Ti₃N₂P₂ in #11 by PBEsol -> unit cell volume 208.6 Å³, number of formula units Z 2
SrCaZn in #129 by r2SCAN -> unit cell volume 202.1 Å³, number of atoms in the cell 6
AgPbOBr in #129 by rVV10 -> unit cell volume 214.6 Å³, number of atoms in the cell 8
NaSrGeNbO6 in F-43m by PBEsol -> unit cell volume 459.7 Å³, number of formula units Z 4